DFT results

Zr8N3O2 (C2/m) / MACE-MPA-0 (machine-learned potential) / volume of the conventional unit cell (26 atoms) 392.3 Å³